[DFT-LDA] WN (P6₃mc): unit cell volume (4 atoms) = 45.14 Å³
[r2SCAN+D3(BJ)+SOC] Rh₃Sb (P6₃/mmc): volume of the unit cell (Z = 2) = 119.4 Å³
[MACE-MPA-0 (machine-learned potential)] MoAg (P4/nmm): cell volume V (4 atoms) = 68.99 Å³
[MACE-MPA-0 (machine-learned potential)] KHg (P1̄): unit cell volume (Z = 4) = 318.7 Å³
[DFT (PBEsol)] ThRhAs (P-42m): conventional cell volume = 270.0 Å³, number of formula units Z = 4
[r2SCAN meta-GGA] thortveitite-type Sc₂Ge₂O₇: volume of the unit cell = 276.2 Å³, number of atoms in the cell = 22
[r2SCAN meta-GGA] Nd₄CdS₅F₄ (P4/nmm): conventional cell volume = 515.5 Å³, number of formula units Z = 2
[DFT (PBEsol)] CaPd₃B (P4mm): conventional cell volume (Z = 1) = 76.09 Å³, volume per atom = 15.22 Å³
[DFT (PBEsol)] SrScSn (P4/nmm): cell volume = 182.9 Å³, number of atoms in the cell = 6, volume per atom = 30.48 Å³
[PET-OMAD-S (machine-learned potential)] BaYAgSe₃ (Cmcm): unit cell volume (24 atoms) = 624.2 Å³, volume per atom = 26.01 Å³
[vdW-DF-cx] K₂HfI₆ (I4/m): unit cell volume (18 atoms) = 719.3 Å³
[PET-OMat-S (machine-learned potential)] TiMo₃ (Fm3̄m): unit cell volume = 251.3 Å³, number of formula units Z = 4
[DFT (PBEsol)] ScCoCuSn (F4̄3m): cell volume V (16 atoms) = 240.1 Å³
[r2SCAN+U] Ba₃Ni₂O₅ (Cmce): volume of the unit cell (Z = 8) = 1405 Å³
[r2SCAN meta-GGA] KPrTiO₄ (P4̄2₁m): unit cell volume (Z = 4) = 392.3 Å³
[DFT (PBEsol)] MoCr₃O₈ (P2/m): unit cell volume = 117.2 Å³, number of formula units Z = 1
[HSE06+D3] Cu₂HgSnTe₄ (I4̄2m): volume of the unit cell (Z = 2) = 460.6 Å³
[r2SCAN meta-GGA] Pb₃SnS₄ (Pmm2): unit cell volume (8 atoms) = 211.9 Å³
[DFT (PBEsol)] TaWCo4 (P-3m1): unit cell volume = 142.6 Å³, number of atoms in the cell = 12, volume per atom = 11.88 Å³
[MACE-MPA-0 (machine-learned potential)] SrMgZnAuGa₂ (C2/m): unit cell volume = 517.7 Å³, number of atoms in the cell = 24, volume per atom = 21.57 Å³
[r2SCAN meta-GGA] ZrNiIr (Imma): unit-cell volume = 182.9 Å³, number of atoms in the cell = 12, volume per atom = 15.24 Å³
[r2SCAN meta-GGA] SrRu₂As₂ (I4/mmm): unit cell volume (10 atoms) = 198.9 Å³, volume per atom = 19.89 Å³
[r2SCAN+rVV10] LiBaN (P2₁3): conventional cell volume (Z = 4) = 201.0 Å³
[r2SCAN meta-GGA] NbWGe₄ (C2/m): volume of the unit cell (Z = 2) = 187.3 Å³
[MACE-MPA-0 (machine-learned potential)] Pt2CoCu9 (P4/mmm): volume of the conventional unit cell (12 atoms) = 151.2 Å³
[rVV10] ordered Zr₀.₂Ti₀.₈Te₂ (P3̄m1): unit cell volume = 428.7 Å³, number of atoms in the cell = 15, volume per atom = 28.58 Å³
[r2SCAN meta-GGA] Pt₂SnSi (Pmmn): unit cell volume = 143.7 Å³, number of formula units Z = 2, volume per atom = 17.96 Å³
[r2SCAN meta-GGA] WAlGe (P3₂12): volume of the conventional unit cell = 134.1 Å³, number of formula units Z = 3
[r2SCAN meta-GGA] Cu₂OsRe₃S₈ (I4̄2m): cell volume (112 atoms) = 1866 Å³
[DFT (PBEsol)] B2 NiAl: cell volume V = 23.56 Å³, number of atoms in the cell = 2
[PET-MAD-S 1.6 (machine-learned potential)] ScPdCuSn (F4̄3m): unit cell volume (16 atoms) = 269.1 Å³, volume per atom = 16.82 Å³
[r2SCAN meta-GGA] Zn₂Pt₂SnO₈ (P4₃2₁2): conventional cell volume (Z = 4) = 622.4 Å³